Calculated properties

Calculations on rhombohedral Hg2PI (space group R3m) with PBE+D3(BJ) yield a volume of the unit cell (hexagonal axes) of 381.2 Å³ and a number of atoms in the cell of 12. Calculations on LiScAg2 (space group Fm-3m) with r2SCAN yield a conventional cell volume of 288.6 Å³ and a number of atoms in the cell of 16. Calculations on hexagonal Ir2Y (space group P63/mmc) with r2SCAN yield a unit cell volume of 213.6 Å³ and a number of atoms in the cell of 12. With PBE+D3, we obtain for hexagonal BaAs2 (space group P6/mmm) a conventional cell volume (3 atoms) of 84.87 Å³ and a volume per atom of 28.29 Å³. Calculations on trigonal Ga2In4Te3Se3 (space group P3m1) with HSE06+D3 yield a unit cell volume of 376.5 Å³ and a number of atoms in the cell of 12. With r2SCAN+rVV10, we obtain for orthorhombic GaBiO2 (space group Pna21) a unit cell volume of 256.6 Å³ and a number of atoms in the cell of 16. Calculations on monoclinic Ca3Sr2Si2N6 (space group C2/c) with r2SCAN yield a volume of the unit cell (52 atoms) of 786.2 Å³. With PBEsol, we obtain for tetragonal SnIn2Te (space group I-42d) a volume of the unit cell (Z = 4) of 573.7 Å³. With PBEsol, we obtain for trigonal Au2Li (space group P-3m1) a unit-cell volume (Z = 1) of 47.22 Å³. Calculations on AuInO2 (space group R-3m) with r2SCAN+rVV10 yield a unit cell volume (hexagonal axes, Z = 3) of 174.7 Å³. Calculations on tetragonal Ni2Pt3Fe5 (space group P4/mmm) with SevenNet-0 (machine-learned potential) yield a unit cell volume of 128.7 Å³ and a number of formula units Z of 1. With r2SCAN, we obtain for orthorhombic InLu2F7 (space group Cmmm) a unit cell volume of 328.3 Å³ and a number of atoms in the cell of 20. With HSE06, we obtain for Pd2PtC2 (space group C2) a cell volume V of 246.5 Å³ and a number of atoms in the cell of 20. Calculations on ZrO2 (space group P42/nmc) with PBE yield a unit cell volume (Z = 2) of 68.67 Å³. Calculations on hexagonal Zn2CuRhSr4 (space group P-6m2) with r2SCAN+rVV10 yield a unit cell volume of 256.6 Å³ and a number of formula units Z of 1. Calculations on monoclinic SiO2 (space group C2/m) with PBEsol yield a cell volume V of 148.4 Å³ and a number of formula units Z of 6. Calculations on hexagonal GaNaSi (space group P63/mmc) with mBEEF yield a volume of the conventional unit cell (Z = 2) of 135.9 Å³. Calculations on monoclinic Gd2PbSi2S8 (space group Cc) with r2SCAN yield a conventional cell volume of 1210 Å³ and a number of atoms in the cell of 52. Calculations on AlTa7N8 (space group Fm-3m) with r2SCAN yield a conventional cell volume of 663.7 Å³ and a number of formula units Z of 4. Calculations on rhombohedral HfBaCl6 (space group R-3) with r2SCAN+rVV10 yield a unit cell volume (hexagonal axes) of 704.2 Å³ and a number of formula units Z of 3. With r2SCAN, we obtain for tetragonal BiGa3Pt4Sr2 (space group P-4m2) a unit cell volume of 211.5 Å³ and a number of atoms in the cell of 10. With r2SCAN, we obtain for cubic Laves phase Fe2Np a unit cell volume (Z = 8) of 377.8 Å³. Calculations on trigonal AgPd2Re2 (space group P-3m1) with r2SCAN yield a unit cell volume of 75.80 Å³, a number of atoms in the cell of 5 and a volume per atom of 15.16 Å³. Calculations on orthorhombic Ba5SSe4 (space group Immm) with LDA yield a unit cell volume of 669.3 Å³ and a number of formula units Z of 2. Calculations on rock-salt NaBr with PBE+D4 yield a unit cell volume of 211.2 Å³, a number of atoms in the cell of 8 and a volume per atom of 26.41 Å³. Calculations on tetragonal Al4Au3PtSr2 (space group P-4m2) with r2SCAN yield a unit cell volume (Z = 1) of 208.7 Å³. Calculations on NbFeAs (space group F-43m) with revTPSS yield a unit-cell volume of 181.1 Å³ and a number of atoms in the cell of 12. With r2SCAN, we obtain for cubic CsS2O6 (space group Fd-3m) a volume of the conventional unit cell of 792.7 Å³ and a number of formula units Z of 8. With PET-OMAD-S (machine-learned potential), we obtain for L12 In3Y a unit cell volume of 95.01 Å³, a number of formula units Z of 1 and a volume per atom of 23.75 Å³. With PBEsol, we obtain for triclinic TaSn2Sb3O12 (space group P1) a unit cell volume (18 atoms) of 231.2 Å³. Calculations on tetragonal Al4Mo3 (space group I4/mmm) with SOGGA yield a unit cell volume of 209.6 Å³, a number of formula units Z of 2 and a volume per atom of 14.97 Å³. Calculations on monoclinic HfSi2N4 (space group P21/m) with PET-OMAD-S (machine-learned potential) yield a volume of the unit cell of 171.5 Å³ and a number of formula units Z of 2.